DFT results

r²SCAN run on tetragonal barium magnesium zinc silicide (Ba2MgZn4Si3) (P-4m2, tetragonal) finished: imaginary part of the interband dielectric function at 0.5 eV = 28, imaginary part of the interband dielectric function at 0.75 eV = 17, imaginary part of the interband dielectric function at 1 eV = 16, imaginary part of the interband dielectric function at 1.25 eV = 15, imaginary part of the interband dielectric function at 1.5 eV = 19, imaginary part of the interband dielectric function at 2 eV = 20
r2SCAN+rVV10 run on non-crystalline Si0.91Ca0.09O0.728N0.788 (remark: a learned potential made the glass) finished: density = 2.793 g cm⁻³, Young's modulus (Y) = 151.136 GPa, cation coordination number (mean) = 4.172, avg. bond length = 1.798 Å, ΔEf = -1.921 eV per atom
r²SCAN run on CrB-type MnB finished: electronic density of states at the Fermi level N(EF) = 0.31 per eV per atom
r²SCAN run on CuGaAl (P4/nmm) finished: density of states N(E) averaged over approximately EF ± 0.2 eV = 0.264 states/eV per atom
r²SCAN run on tetragonal strontium rhodium zinc arsenide (Sr2Rh4ZnAs3) (P-4m2, tetragonal) finished: plasma frequency = 3.56 eV, rms electron group velocity at EF = 4.16 ×10⁵ m/s, product of electrical resistivity ρ and carrier mean free path λ = 17.9 ×10⁻¹⁶ Ω m², ωp,min = 3.37 eV, maximum plasma frequency = 3.66 eV, resistivity scaling figure of merit ρλ for the best axis = 17.2 ×10⁻¹⁶ Ω m²
r²SCAN run on chrysoberyl (BeAl2O4), at 300 K finished: median phonon MFP for thermal transport = 46 nm, thermal-conductivity-weighted median phonon group velocity = 6.3 km s⁻¹, thermal-conductivity-weighted median phonon lifetime = 7.0 ps
r²SCAN run on YMg5Sn6 (C2/m) finished: zz component of the Y electric-field-gradient tensor in its principal axis system = -4.38 ×10²¹ V/m², EFG asymmetry parameter η at the Y site = 0.57
r2SCAN with spin–orbit coupling run on hexagonal intermetallic Na2CdSn (P63/mmc, hexagonal) (remark: The undoped crystal's own electrons and holes change the coefficient by 10 μV/K or more up to 10²⁰ per cm³ at 300 K, up to 10²⁰ at 600 K and up to 10²⁰ at 900 K, and the second set's often at heavier doping and lower temperature too. Those values, of which some even have their sign reversed, hang on the overlap, and on giving electrons and holes the same relaxation time. r2SCAN can close a real gap) finished: thermoelectric power of the undoped crystal at 300 K with density-of-states scattering = -40 uV/K, thermoelectric power of the undoped crystal at 600 K with density-of-states scattering = -41 uV/K, thermoelectric power of the undoped crystal at 900 K with density-of-states scattering = -32 uV/K
PBEsol run on tetragonal intermetallic FeRh2Zn (P4/mmm, tetragonal) finished: heat of formation = -0.2 eV per atom
PBEsol run on SnSi3Ge4 (P3m1) (remark: without LO-TO splitting) finished: maximum zone-center phonon frequency (no LO-TO splitting) = 447 cm^-1
r²SCAN run on tetragonal intermetallic NbW3 (P4/mmm, tetragonal) finished: mean imaginary part of the interband dielectric function from 800 to 2500 nm = 29
r2SCAN+rVV10 and r2SCAN run on orthorhombic ordered CdSe0.25S0.75 (Pmn21, orthorhombic) finished: Raman shift Δν̃ of the most intense peak = 245 cm^-1, area fraction of the most intense Raman line in per cent = 15, Raman scattering efficiency of the most intense mode = 28 ×10⁻⁹ per cm per sr, Raman efficiency summed over all modes = 190 ×10⁻⁹ per cm per sr, average electronic dielectric constant = 5.63
r2SCAN+rVV10 run on rhombohedral SnP2S6(0001) surface (R3, rhombohedral), terminated by 3 S over P finished: average surface energy = 0.14 J m⁻², cleavage energy per unit area = 17.0 meV/Å^2, average isotropic surface stress (positive = tensile) = -0.1 N/m
r2SCAN+rVV10 run on cubic ErMg(100) on top of rhombohedral LaCuO2(01-12) finished: shortest distance across the interface = 2.10 Å, interface dipole = 1.06 eV
r²SCAN run on trigonal potassium scandium uranium oxide (K3ScU2O9) (P-3m1, trigonal) finished: shortest U–O distance = 2.03 Å, shortest Sc–O distance = 2.13 Å, shortest K–O distance = 2.93 Å
r²SCAN run on tetragonal ZrCuGeAs (P4/nmm, tetragonal) finished: mean Zr Bader volume = 14.1 Å^3, mean Cu Bader volume = 13.0 Å^3, mean Ge Bader volume = 19.5 Å^3, mean As Bader volume = 20.0 Å^3
r²SCAN run on monoclinic silver iron sulfide (AgFe2S3) (P21/c, monoclinic) finished: net magnetization = 0.0 μB/atom
r²SCAN run on Hg3CrO4S2 (P21/c) finished: heat of formation = -1.0 eV per atom
r²SCAN run on MnNi2Zn2 (C2/m) finished: spectral reflectance R(λ) at 450 nm = 53 %, spectral reflectance R(λ) at 550 nm = 53 %, spectral reflectance R(λ) at 633 nm = 55 %, spectral reflectance R(λ) at 650 nm = 55 %
r²SCAN run on hexagonal intermetallic TiBi (P63/mmc, hexagonal) finished: zz component of the Ti electric-field-gradient tensor in its principal axis system = -5.15 ×10²¹ V/m², EFG asymmetry parameter η at the Ti site = 0.01, unsigned quadrupole coupling constant (QCC) of Ti = 30.7 MHz, position of the highest-frequency peak in the titanium NQR spectrum = 6.59 MHz, zz component of the Bi electric-field-gradient tensor in its principal axis system = 7.06 ×10²¹ V/m², EFG asymmetry parameter η at the Bi site = 0.51
r2SCAN+rVV10 shifted to the HSE06 gap run on NbIBrCl2 (Immm) finished: RI at 589 nm (along a) = 2.89, index of refraction for b-polarized light (589 nm) = 2.57, c-axis refractive index at 589 nm = 2.53
r²SCAN run on orthorhombic radium silver fluoride (Ra2AgF6) (Cmce, orthorhombic) finished: E_hull = 0.0 meV per atom, cohesion energy = 4.41 eV per atom, density = 7.17 g cm⁻³, ΔEf with SOC = -3.174 eV per atom
r²SCAN run on hexagonal Ti4InSiN2 (P-6m2, hexagonal) finished: Ti 3d partial density of states at the Fermi level per eV per Ti atom = 0.90, In 5s partial density of states at the Fermi level per eV per In atom = 0.008, In 5p partial density of states at the Fermi level per eV per In atom = 0.13, Si 3p partial density of states at the Fermi level per eV per Si atom = 0.21, N 2p partial density of states at the Fermi level per eV per N atom = 0.048
HSE06 run on A15 Mo3Pt (Pm-3n, cubic), point defect Zn(Pt), 1 in 8 finished: substitution energy E_sub = 0.5 eV
r²SCAN run on tetragonal Sc5Si2As (I4/mcm, tetragonal) finished: K0 = 89 GPa
HSE06 run on gamma-Ca2SiO4 (Pnma, orthorhombic) finished: computed band gap = 5.9 eV
r²SCAN run on Zr2Pt2Ge (P4/mbm) finished: zz component of the Zr electric-field-gradient tensor in its principal axis system = 9.53 ×10²¹ V/m², EFG asymmetry parameter η at the Zr site = 0.71, unsigned quadrupole coupling constant (QCC) of Zr = 40.6 MHz, position of the highest-frequency peak in the zirconium NQR spectrum = 11.3 MHz, EFG asymmetry parameter η at the Ge site = 0.00
r²SCAN run on body-centered cubic Mo(211) surface finished: E_surf = 3.1 J m⁻²; vs experimental value: Mo (bcc, Im-3m): mean surface energy = 2.2 J/m²
r²SCAN run on W11MoO36 (Pmmm) (remark: has imaginary modes) finished: ε_inf = 6.93, refractive index (RI) = 2.63, refractive index anisotropy (Δn) = 0.168, reflectance in the transparent region below the gap = 0.202, electronic polarisability = 114 Å³ per formula unit, highest longitudinal-optic (LO) polar mode frequency = 987 cm^-1
r2SCAN+U run on RbVF4·2H2O (C2/c), at 300 K finished: a-axis lattice thermal conductivity of a single 100 nm grain = 1.2 W m-1 K-1, b-axis lattice thermal conductivity of a single 100 nm grain = 0.68 W m-1 K-1, c-axis lattice thermal conductivity of a single 100 nm grain = 0.91 W m-1 K-1
PBEsol run on hexagonal W (P6/mmm, hexagonal) finished: lowest q = 0 optical phonon frequency ν_opt (minus sign if imaginary) = -205.9 cm^-1
r2SCAN+U run on Cs2NaPuCl6 (Fm-3m) finished: net magnetization = 0.5 μB/atom